## PtRhCa4 in C2/c, monoclinic
r²SCAN results
average net Bader charge per Ca atom: 1.21 e
average net Bader charge per Rh atom: -2.19 e
average net Bader charge per Pt atom: -2.63 e

## V2FeRh5 in Pbam
r²SCAN results
average net Bader charge per V atom: 1.24 e
average net Bader charge per Fe atom: 0.39 e
average net Bader charge per Rh atom: -0.57 e